Compound & Symmetry & Method & Remark & Result \\
\hline
Ta$_4$RhPt$_3$ & C2/m & r2SCAN meta-GGA & - & stiffness coefficient c$_{46}$ -14.9 GPa \\
Ti$_2$O$_3$ & C2/m & MS-PBEl & doubtful: the cells may be in different spin or electronic states, so their differences needn't come from the stated change & density of states within about 0.4 eV of the Fermi energy 0.458 states/eV per atom \\